When the interface of β-Ga1.25Al0.75O3 with β-Al0.25In0.25Ga1.5O3, (001) orientation, at the in-plane lattice constant of β-Ga2O3 is calculated with a dielectric-dependent hybrid + SOC (remark: this method failed a lab check: barrier for holes), the valence band step from β-Al0.25In0.25Ga1.5O3 to β-Ga1.25Al0.75O3 is -0.036 eV.